Simulation summary

| Crystal | Symmetry | Theory | Remark | Magnetic moment [μB per formula unit] |
|---|---|---|---|---|
| CuNdO2 | I41/amd, tetragonal | hybrid DFT (HSE06) | another spin order may be lower | 3.0 |
| Y4InTe3 | Cmmm, orthorhombic | r²SCAN+rVV10 | - | 0.00 |
| Sc3VB8 | P6/mmm, hexagonal | DFT (r2SCAN) | the magnetic order is undecided | 0.00 |
| Pb2HfSnO6 | R3, rhombohedral | hybrid DFT (HSE06) | - | 0.00 |